{"compound": "TiMoSi4", "space_group": "P4/mmm, No. 123", "method": "r2SCAN meta-GGA", "enthalpy of formation [eV/atom]": -0.41}
{"compound": "Sr2Ir3PtGe4", "space_group": "P-4m2, No. 115", "method": "r2SCAN meta-GGA", "enthalpy of formation [eV/atom]": -0.68}
{"compound": "Sr8Cu7ZnF32", "space_group": "Immm", "method": "r2SCAN+U", "enthalpy of formation [eV/atom]": -3.12}
{"compound": "LaSbO", "space_group": "C2/m, No. 12", "method": "r2SCAN meta-GGA", "enthalpy of formation [eV/atom]": -2.47}
{"compound": "Ga3Al2Bi5", "space_group": "I-4m2, No. 119", "method": "r2SCAN meta-GGA", "enthalpy of formation [eV/atom]": -0.01}
{"compound": "Cd5S2Te3", "space_group": "Imm2, No. 44", "method": "DFT (PBEsol)", "enthalpy of formation [eV/atom]": -0.46}
{"compound": "Cr2AlC MAX phase", "method": "HSEsol", "enthalpy of formation [eV/atom]": 0.05}
{"compound": "Sb3O4I", "space_group": "P4/mmm, No. 123", "method": "LAK", "remark": "doubtful: it includes the strain energy of another functional's geometry", "enthalpy of formation [eV/atom]": -1.17}
{"compound": "Sc6Se5", "space_group": "C2/m, No. 12", "method": "r2SCAN meta-GGA", "enthalpy of formation [eV/atom]": -1.61}
{"compound": "La6RhAg5", "space_group": "Cmmm, No. 65", "method": "r2SCAN meta-GGA", "enthalpy of formation [eV/atom]": -0.34}
{"compound": "HfCo2B2", "space_group": "I4/mmm, No. 139", "method": "HSE06 hybrid DFT", "remark": "doubtful: it includes the strain energy of another functional's geometry", "enthalpy of formation [eV/atom]": -0.48}
{"compound": "AgZr6Sn", "space_group": "P-6m2", "method": "MS-B86bl", "enthalpy of formation [eV/atom]": -0.22}